sodium scandium lead oxide NaScPb2O6 in R3 by r²SCAN → volume 13 Å³ per atom
MgAu2Ga intermetallic in P63/mmc, (0001)-oriented surface, terminated by a half layer of Au, with Mg beneath by r²SCAN → work function 3.8 eV
agmantinite (Ag2MnSnS4), for T = 300 K by r²SCAN → frequency below which heat is carried (50%) 26 cm-1, frequency below which heat is carried (90%) 98 cm-1
ordered Mg0.2Cd0.8Te in I-4m2, substitutional F impurity at the Te site (F(Te)), Wyckoff 4f, x = 0, y = 0.5, z = 0.05, most favourable chemical potentials for this defect by r²SCAN+rVV10 with HSE06 band edges → formation energy with Fermi level at valence band top (charge +1) 0.63 eV, formation energy with Fermi level at valence band top (charge 0) 2.39 eV, formation energy with Fermi level at valence band top (charge -1) 3.31 eV
YScAl4 intermetallic in F-43m, (100)-oriented surface, terminated by a half layer of Y, with 2 Al beneath by r²SCAN → surface energy 1.5 J/m²
strontium chromium neptunium oxide SrCrNpO6 in P-31c by r²SCAN → volume 14 Å³ per atom
VCo3Zn2 intermetallic in Cmmm by r²SCAN → field gradient Vzz (V) 1.46 ×10²¹ V/m², field gradient's asymmetry (V) 0.14, quadrupole coupling size (V) 1.83 MHz, highest NQR line (V) 0.392 MHz
lithium indium carbide LiInC in F-43m by PET-OMat-S+D3(BJ) (machine-learned potential) → volume 13 Å³ per atom
galenobismutite (PbBi2S4) by r²SCAN+D3 → elastic constant C33 74.8 GPa, elastic constant C44 38.9 GPa, elastic constant C66 22.6 GPa
Ba4In2O in P21/m by r²SCAN → nearest neighbours (Ba–O) 2.47 Å, nearest neighbours (In–In) 2.94 Å
tetragonal perovskite barium titanium oxide, substitutional Ru impurity at the Ba site (Ru(Ba)) by HSE06 (remark: further charges may be stable; By its imaginary polar vibration the perfect crystal would distort at 0 K, and these numbers are for the undistorted form) → transition level above valence band (0/-1) 2.93 eV, transition level below conduction band (0/-1) 0.42 eV
LaMgAu4In2 intermetallic in R-3m by r²SCAN → states at the Fermi level per eV per atom of its element (La 5d) 0.74, states at the Fermi level per eV per atom of its element (La 4f) 0.082, states at the Fermi level per eV per atom of its element (Au 5d) 0.071, states at the Fermi level per eV per atom of its element (In 5s) 0.062, states at the Fermi level per eV per atom of its element (In 5p) 0.52
Ag11V12O36 in Cm by r²SCAN → largest atomic moment 0.14 μB, magnetisation 0.02 T, size of the spin polarisation at Fermi level 75 %, lead of parallel spins over the best other order 7 meV per magnetic atom
Ir2CuZn5 intermetallic in I4/mmm by r²SCAN → nearest neighbours (Cu–Zn) 2.65 Å, nearest neighbours (Ir–Zn) 2.65 Å, nearest neighbours (Zn–Zn) 2.65 Å
BaRh2B2 in I4/mmm, electrons by r²SCAN + spin-orbit coupling (remark: The undoped crystal's own electrons and holes change the coefficient by 10 μV/K or more up to 10²¹ per cm³ at 300 K, up to 10²¹ at 600 K and up to 10²¹ at 900 K, and the second set's often at heavier doping and lower temperature too. Those values, of which some even have their sign reversed, hang on the overlap, and on giving electrons and holes the same relaxation time. r2SCAN can close a real gap) → Seebeck coefficient at 300 K (doping 1e+18 per cm³) 14 μV/K, Seebeck coefficient at 300 K (doping 1e+19 per cm³) 14 μV/K, Seebeck coefficient at 300 K (doping 1e+20 per cm³) 14 μV/K, Seebeck coefficient at 300 K (doping 1e+21 per cm³) 4 μV/K
zirconium molybdenum oxide Zr2MoO6 in P-1 by r²SCAN+U (remark: the magnetic order is undecided) → largest atomic moment 1.15 μB, magnetisation 0.23 T, lead of parallel spins over the best other order 0.0 meV per magnetic atom
ScRuIn intermetallic, (10-10) surface slab, approximately 11 Å thick, indexed in the unit cell of the ordered structure by PBEsol → density of states within about 0.2 eV of the Fermi level 0.722 states/eV per atom
ordered MgTe0.5Se0.5 in I-42d, substitutional F impurity at the Se site (F(Se)) by r²SCAN+rVV10 with HSE06 band edges → zero phonon line (hole capture at charge 0) 2.30 eV, relaxation energy (hole capture at charge 0) 1.21 eV, mean phonon energy (hole capture at charge 0) 22 meV, lower bound on the Huang Rhys factor (hole capture at charge 0) 55.2, classical barrier to nonradiative capture (hole capture at charge 0) 0.25 eV, emission peak if radiative (hole capture at charge 0) 1.09 eV
IrNi4Zn5 intermetallic in P4/mmm by PBEsol → formation energy -0.2 eV per atom
calcium hafnium zirconium oxide Ca2HfZrO6 in P21/c, substitutional N impurity at the O site (N(O)), reduced coordinates (0.14, 0.2, 0.44), position 4e by r²SCAN with HSE06 band edges (remark: further charges may be stable) → emission width at 300 K (electron capture at charge 0) 0.69 eV
FeRuPt2 intermetallic in P4/mmm by PBEsol → lattice constant a 2.668 Å, lattice constant c 3.884 Å, density 16.43 g/cm³, mean distance to the nearest neighbour 2.668 Å, mean distance from Fe to its 12 nearest neighbours 2.695 Å, mean distance from Ru to its 12 nearest neighbours 2.695 Å
ZrSbS4 in C2/m by r²SCAN+rVV10 → plasma frequency 2.90 eV, rms Fermi velocity 4.82 ×10⁵ m/s, resistivity times mean free path 31.4 ×10⁻¹⁶ Ω m², lowest plasma frequency 1.05 eV, highest plasma frequency 4.02 eV, resistivity times mean free path along best axis 18.7 ×10⁻¹⁶ Ω m²
C9H12ClN in P-1 by r²SCAN+rVV10 → bulk over shear modulus 2.62, longitudinal sound speed 3.83 km/s, transverse sound speed 1.93 km/s, mean sound speed 2.16 km/s, Debye temperature 304 K, minimum lattice thermal conductivity 0.95 W/(m K)
sodium lanthanum uranium selenide NaLa2USe6 in R3 by r²SCAN+rVV10 → electrons per atom (filled shells, La 5d) 1.7, electrons per atom (filled shells, La 4f) 0.2, band centre from the valence band top (filled shells, La 4f) -1.09 eV, electrons per atom (filled shells, U 6d) 2.6, electrons per atom (filled shells, U 5f) 2.8, band centre from the valence band top (filled shells, U 5f) -0.59 eV
cesium nickel iridium bromide CsNiIrBr6 in P312 by r²SCAN+U+rVV10 shifted to the HSE06 gap → refractive index at long wavelengths 1.94, electronic permittivity 3.77, refractive index at 589 nm 2.01, birefringence at long wavelengths 0.062, birefringence at 589 nm 0.086, Abbe number 16
cobalt scandium oxide CoSc2O4 in Fd-3m, for T = 300 K by r²SCAN+U → lattice thermal conductivity 19 W/(m K), isotopically pure lattice thermal conductivity 19 W/(m K), lattice thermal conductivity in 100 nm grains 9.0 W/(m K), lattice thermal diffusivity 7.0 mm²/s, isochoric heat capacity 2.68 MJ/(m³ K), heat capacity weighted anharmonic linewidth percent of frequency 1.5
ScIrGaAl4 intermetallic in P4/mmm by r²SCAN → interband ε2 (3 eV) 13, interband ε2 (5 eV) 11
potassium terbium bismuth telluride K3TbBi2Te6 in C2/m by HSE06 (remark: 4f levels left out) → calculated band gap 2.3 eV
Cu2Cd(SeO3)2Cl2 in C2/c by r²SCAN+U → electrons per atom (filled shells, Cu 3d) 9.2, band centre from the valence band top (filled shells, Cu 3d) -3.32 eV, electrons per atom (filled shells, Cd 4d) 10, band centre from the valence band top (filled shells, Cd 4d) -6.83 eV, electrons per atom (filled shells, Se 4p) 2.1, band centre from the valence band top (filled shells, Se 4p) -4.90 eV
HgGeSe in C2/m by r²SCAN + spin-orbit coupling (remark: The undoped crystal's own electrons and holes change the coefficient by 10 μV/K or more up to 10²⁰ per cm³ at 300 K, up to 10²⁰ at 600 K and up to 10²⁰ at 900 K, and the second set's often at heavier doping and lower temperature too. Those values, of which some even have their sign reversed, hang on the overlap, and on giving electrons and holes the same relaxation time. r2SCAN can close a real gap. HSE06 gives these bands no gap) → undoped conductivity over relaxation time (300 K) 63 ×10¹⁸ per Ω m s, undoped conductivity over relaxation time (600 K) 64 ×10¹⁸ per Ω m s, undoped conductivity over relaxation time (900 K) 67 ×10¹⁸ per Ω m s
SrCaPt intermetallic in Pnma by r²SCAN → field gradient Vzz (Sr) 2.93 ×10²¹ V/m², field gradient's asymmetry (Sr) 0.19, quadrupole coupling size (Sr) 21.6 MHz, highest NQR line (Sr) 3.59 MHz, field gradient Vzz (Ca) -0.78 ×10²¹ V/m², field gradient's asymmetry (Ca) 0.67
Sc4RuRh2Sn intermetallic in R-3m by r²SCAN → electrons per atom (filled shells, Sn 5s) 1.4, band centre from the Fermi level (filled shells, Sn 5s) -8.13 eV, electrons per atom (filled shells, Sn 5p) 3.2, band centre from the Fermi level (filled shells, Sn 5p) -2.99 eV